Calculated properties

alpha-Sn2P2O7 was studied in PBEsol, where its cell volume (22 atoms) equals 332.8 Å³.
orthorhombic Nb2O5 (Pbam, No. 55) was studied in PBEsol, where its unit cell volume (14 atoms) equals 241.4 Å³ and its volume per atom equals 17.24 Å³.